Calculated properties

At the r²SCAN level, GaVO4 (No. 30) shows a static dielectric constant of 26.6. According to HSE12s, rutile-type RuO2 has a density of states within about 0.2 eV of the Fermi level of 0.127 states/eV per atom.